DFT results

| compound | case | functional | remark | result | observed |
|---|---|---|---|---|---|
| TiTe₂(0001) [P3̄m1] on top of LiI(111) [Fm3̄m] | - | r²SCAN+rVV10 with HSE06 band edges | this method failed a lab check: a barrier's change between two metals on one substrate | electron barrier height 4.24 eV; hole barrier height 0.720 eV | - |
| Sc₂Ti₂O₇ on top of Si | - | r²SCAN with hybrid band edges | a learned potential made the glass; this method failed its lab check | conduction band discontinuity (insulator minus the semiconductor) 0.273 eV; valence band discontinuity (barrier for holes from the semiconductor into the insulator) 3.698 eV | - |
| P-3m1 Ta2C(0001) on Pnma GdAlO3(110) | - | r²SCAN+rVV10 with HSE06 band edges | this method failed a lab check: a barrier's change between two metals on one substrate; 4f levels left out | electron barrier height 2.50 eV; hole barrier height 4.33 eV | - |
| substitutional B on the Si site at the NiSi(101)/Si(111) interface | 1.95×10¹⁴ cm⁻² | DFT (r2SCAN) | the Fermi level reaches a band edge; an idealized interface; this method failed its lab check | electron barrier height 0.77 eV; Φ_Bp 0.01 eV | - |
| I4/mmm TiGa3(001) on P-43m Cu3NbS4(110), fit 3 | - | r²SCAN+rVV10 with HSE06 band edges | this method failed a lab check: a barrier's change between two metals on one substrate | electron barrier height 1.01 eV; hole barrier height 1.57 eV | - |
| film of ZrSi₂ on Si(110), with segregated Pt | - | r²SCAN with HSE06 band edges | this method failed its lab check | electron barrier height 0.69 eV; hole barrier height 0.43 eV | - |
| Zr(0001)–SrF₂(110) (fluorite type) interface | - | r²SCAN+rVV10 with HSE06 band edges | - | electron barrier height 2.26 eV | - |
| MgSiO₃ on top of Ge₇Sn | - | r²SCAN with hybrid band edges | a learned potential made the glass; this method failed its lab check | conduction band discontinuity (insulator minus the semiconductor) 3.908 eV; valence band discontinuity (barrier for holes from the semiconductor into the insulator) 3.934 eV | - |
| Al₀.₉Si₀.₁O₁.₁₃N₀.₂₈ on top of GaN | - | r²SCAN with hybrid band edges | a learned potential made the glass; this method failed a lab check: barrier for electrons | conduction band discontinuity (insulator minus the semiconductor) 2.306 eV | - |
| BaMoO₃(100) [Pm3̄m] on top of Te(101̄0) [P3₁21] | - | r²SCAN+rVV10 with HSE06 band edges | this method failed a lab check: a barrier's change between two metals on one substrate | electron barrier height 0.20 eV; hole barrier height 0.21 eV | - |
| Ir(110) [Fm3̄m] on top of NaLuS₂(101̄4) [R3̄m] | - | r²SCAN+rVV10 with HSE06 band edges | this method failed a lab check: a barrier's change between two metals on one substrate | electron barrier height 1.26 eV; hole barrier height 1.99 eV | - |
| film of Y₃Si₅ on SiGe(001) | - | r²SCAN with HSE06 band edges | - | electron barrier height 0.43 eV; hole barrier height 0.60 eV | - |
| Pd(111) [Fm3̄m] on top of Ba₂ZnSb₂(010) [Ibam] | - | r²SCAN+rVV10 with HSE06 band edges | this method failed a lab check: a barrier's change between two metals on one substrate | electron barrier height 0.33 eV; hole barrier height 0.29 eV | - |
| Al(111) [Fm3̄m] on top of GaPO₄(0001) [P3₁21] | - | r²SCAN+rVV10 with HSE06 band edges | this method failed a lab check: a barrier's change between two metals on one substrate | electron barrier height 1.51 eV; hole barrier height 5.20 eV | - |
| Fe(100) [Im3̄m] on top of KNdTe₂(101̄1) [R3̄m], coincidence cell 2 | - | r²SCAN+rVV10 with HSE06 band edges | this method failed a lab check: a barrier's change between two metals on one substrate; 4f levels left out | electron barrier height 0.200 eV; hole barrier height 1.39 eV | - |
| Sb substituting for Ge or Si at the NiSi₀.₅Ge₀.₅(101̄)/Si₀.₅Ge₀.₅(111) interface | 1.88×10¹⁴ cm⁻² | hybrid DFT (HSE06) | a nearly equal site gives another shift; an idealized interface; the same calculation in r2SCAN failed its lab check | electron barrier height 0.43 eV; Φ_Bp 0.49 eV | - |
| TaN(101̄0) [P6̄m2] on top of InGaZnO₄(112̄0) [R3m] | - | r²SCAN+rVV10 with HSE06 band edges | this method failed a lab check: a barrier's change between two metals on one substrate | electron barrier height 0.257 eV; hole barrier height 2.73 eV | - |
| Fm-3m Pt(111) on C2/m As2Te3(100) | - | r²SCAN+rVV10 with HSE06 band edges | this method failed a lab check: a barrier's change between two metals on one substrate | electron barrier height 0.29 eV; hole barrier height 0.37 eV | - |
| film of YRh on α-Ga₂O₃(0001) | - | r²SCAN with HSE06 band edges | this method failed its lab check | electron barrier height 0.30 eV; hole barrier height 4.32 eV | - |
| SnP3 on diamond(001) | - | r²SCAN with HSE06 band edges | this method failed its lab check | electron barrier height 3.50 eV; hole barrier height 1.80 eV | - |
| film of TiRh₃ on diamond(001) | - | r²SCAN with HSE06 band edges | this method failed its lab check | electron barrier height 4.35 eV; hole barrier height 0.95 eV | - |
| P63/mmc Cr2AlC(0001) on P-4m2 Si3Ge(110) [diamond structure (100)] | - | r²SCAN+rVV10 with HSE06 band edges | this method failed a lab check: a barrier's change between two metals on one substrate | electron barrier height 0.43 eV; hole barrier height 0.40 eV | - |
| Fm-3m Al(111) on R-3m YOF(0001) | - | r²SCAN+rVV10 with HSE06 band edges | this method failed a lab check: a barrier's change between two metals on one substrate | electron barrier height 2.44 eV; hole barrier height 4.22 eV | - |
| SrPd₂(111) [Fd3̄m] on top of RhF₃(011̄2) [R3̄c] | - | r²SCAN+rVV10 with HSE06 band edges | this method failed a lab check: a barrier's change between two metals on one substrate | electron barrier height 1.66 eV; hole barrier height 1.54 eV | - |
| Ru(0001) on BiOCl(001) (matlockite structure) | - | r²SCAN+rVV10 with HSE06 band edges | - | electron barrier height -0.05 eV | - |
| WSi₂(110)–GaS monolayer interface | - | r²SCAN+rVV10 with HSE06 band edges | this method failed a lab check: a barrier's change between two contacts, against spectra | electron barrier height 0.639 eV; hole barrier height 2.635 eV | - |
| NbSi₂(101̄0) [P6₂22] on top of CdSnP₂(110) [I4̄2d] | - | r²SCAN+rVV10 with HSE06 band edges | this method failed a lab check: a barrier's change between two metals on one substrate | electron barrier height 0.419 eV; hole barrier height 0.780 eV | - |
| amorphous Ge0.7Hf0.3O2 on GaN | - | r²SCAN with hybrid band edges | a learned potential made the glass; this method failed a lab check: barrier for electrons | conduction band discontinuity (insulator minus the semiconductor) 1.498 eV | - |
| P63/mmc Ti(0001) on P41212 SiO2(101) | - | r²SCAN+rVV10 with HSE06 band edges | this method failed a lab check: a barrier's change between two metals on one substrate | electron barrier height 2.08 eV; hole barrier height 5.48 eV | Ti on SiO2 (amorphous): Schottky barrier for electrons = 2.7 eV (film, metal-SiO2-Si(100) tunnel diodes, oxide 2-4 nm, mean value, C-V curves) |
| Zr(0001) [P6₃/mmc] on top of PbF₂(111) [Fm3̄m] | - | r²SCAN+rVV10 with HSE06 band edges | this method failed a lab check: a barrier's change between two metals on one substrate | electron barrier height 1.86 eV; hole barrier height 3.57 eV | - |
| YPt₂(111) [Fd3̄m] on top of BeS(110) [F4̄3m], coincidence cell 2 | - | r²SCAN+rVV10 with HSE06 band edges | this method failed a lab check: a barrier's change between two metals on one substrate | electron barrier height 1.39 eV; hole barrier height 2.69 eV | - |
| film of PdBi₂ on β-Ga₂O₃(100) | - | r²SCAN with HSE06 band edges | this method failed its lab check | electron barrier height 0.41 eV; hole barrier height 3.78 eV | - |